Zr3Mn2Ga6 (space group Pmmn) was studied in r2SCAN, where its conventional cell volume (22 atoms) equals 373.8 Å³ and its volume per atom equals 16.99 Å³.